Simulation summary

Formula, Space group, Case, Theory, Remark, Result, experiment
Ti2SiO6, C2, -, DFT (r2SCAN), -, formation energy -3.16 eV/atom, -
Au(111) on t-ZrO₂(001), -, -, r2SCAN+rVV10 with HSE06 band edges, this method failed a lab check: a barrier's change between two metals on one substrate, electron barrier 1.38 eV; hole barrier 4.32 eV, "Au on ZrO2: Schottky barrier for electrons = 3.5 eV (ALD film on (100) Si, internal photoemission)"
Fe₂Ni₂Ir, C2/m, -, DFT (r2SCAN), -, nearest neighbours (Fe–Ni) 2.51 Å; nearest neighbours (Fe–Ir) 2.55 Å, -
Pb₃O₂Br₂, Pnma, -, r2SCAN and r2SCAN+rVV10, -, electronic permittivity 5.18; ionic permittivity 12.9; refractive index 2.28; birefringence 0.037; reflectance below the gap 0.152; electronic polarisability 24.4 Å³ per formula unit, -
C₈H₇ClFNO, Cc, -, r2SCAN+rVV10, -, elastic constant (C44) 5.7 GPa; elastic constant (C55) 6.6 GPa; elastic constant (C66) 12.9 GPa; elastic constant (C15) 1.4 GPa; elastic constant (C25) 2.0 GPa; elastic constant (C35) 5.0 GPa, -
TiAl3, I4/mmm, "(001) surface, ending in 2 Al over TiAl, 2 Al and TiAl", DFT (r2SCAN), -, work function 4.23 eV, -
CaSn₂Se₃, Immm, electrons, r2SCAN with spin–orbit coupling, "The undoped crystal's own electrons and holes change the coefficient by 10 μV/K or more up to 10¹⁸ per cm³ at 600 K and up to 10¹⁹ at 900 K, and the second set's often at heavier doping and lower temperature too. Those values hang on the gap, and on giving electrons and holes the same relaxation time. r2SCAN usually makes a gap too narrow. HSE06 gives these bands a gap of 0.72 eV", highest power factor over relaxation time (300 K) 14 ×10¹⁰ W/(m K² s); highest power factor over relaxation time (600 K) 40 ×10¹⁰ W/(m K² s); highest power factor over relaxation time (900 K) 68 ×10¹⁰ W/(m K² s), -
Na₆ZnS₄, P6₃mc, -, DFT (r2SCAN), signs depend on the cell's orientation, piezoelectric stress coefficient (e15) 0.11 C/m²; piezoelectric stress coefficient (e31) 0.17 C/m²; piezoelectric stress coefficient (e33) -0.44 C/m², -